Simulation summary

formula	space group	functional	result
Nb2P3	Cmcm	PET-MAD-S 1.6 (machine-learned potential)	volume of the conventional unit cell 319.1 Å³; number of atoms in the cell 20
WReTe2	P-6	r2SCAN+rVV10	cell volume 323.9 Å³; number of atoms in the cell 12